Computed values

* Y10Si17 (Imm2, no. 44): DFT-r2SCAN incompressibility 89 GPa
* γ′-NbCo3, +1.6% uniaxial strain along [001], other dimensions held: DFT-r2SCAN calculated bandgap 0.00 eV
* C14H12N2O6 (P21/c): r2SCAN+rVV10 shifted to the HSE06 gap n(0) 1.85, electronic dielectric constant 3.42, refractive index at 589 nm 1.94, zero-frequency electronic birefringence Δn(0) 0.462, birefringence at 589 nm 0.616, Abbe number 10
* CoAlGe (P4/nmm, no. 129), +1% biaxial strain in the (110) plane: PET-OMat-S (machine-learned potential) frequency of the lowest Γ-point optical mode (negative values denote imaginary frequencies) 133.6 1/cm
* KReF8 (P4/nmm, no. 129): DFT-r2SCAN number of 3p electrons per potassium atom in filled states 6.0, occupied K 3p band centre relative to the VBM -9.27 eV, number of 5d electrons per rhenium atom in filled states 3.4, occupied Re 5d band centre relative to the VBM -5.42 eV, number of 2p electrons per fluorine atom in filled states 5.4, occupied F 2p band centre relative to the VBM -2.21 eV
* Ti2PdCuGa2 (P-6m2): DFT-r2SCAN elastic constant C11 277 GPa, elastic constant C12 113 GPa, elastic constant C13 77.3 GPa, elastic constant C33 213 GPa, elastic constant C44 56.3 GPa
* Ti2WB6 (P6/mmm, no. 191): DFT-r2SCAN average QTAIM charge of Ti 1.51 e, average QTAIM charge of W 1.13 e, average QTAIM charge of B -0.69 e
* BaCu2O2 (I41/amd), O 1s core level, reference: IrO2, in space group 136: DFT-r2SCAN core-level binding energy referenced to the VBM 529.52 eV, XPS chemical shift -0.48 eV, initial-state contribution to the core-level shift -1.51 eV, screening contribution to the core-level shift 1.03 eV
* CsRbGeSe3 (C2/m, no. 12): r2SCAN+rVV10 unsigned quadrupole coupling constant (QCC) of Rb 8.70 MHz, highest pure quadrupole resonance frequency of rubidium 4.46 MHz, Vzz(Ge) -8.22 ×10²¹ V/m², electric field gradient asymmetry η at the germanium nucleus 0.76, unsigned quadrupole coupling constant (QCC) of Ge 39.0 MHz, highest pure quadrupole resonance frequency of germanium 6.18 MHz
* C20H39N5O7 (P1, no. 1): r2SCAN+rVV10 cell volume per atom 8.0 Å3/atom
* Hf3C2N (Immm, no. 71): DFT-r2SCAN spectral position of the reflectivity minimum 570 nm, reflectivity at the dip 25 %
* Pd2SbTe2 (P63/mmc): r2SCAN+rVV10 number of 5s electrons per tellurium atom in filled states 1.9, occupied Te 5s band center relative to the Fermi level -11.51 eV, number of 5p electrons per tellurium atom in filled states 4.1, occupied Te 5p band center relative to the Fermi level -3.25 eV